r2SCAN gives HfTiNbC3 [Imm2, #44] a unit-cell volume of 135.6 Å³, a number of formula units Z of 2 and a volume per atom of 11.30 Å³.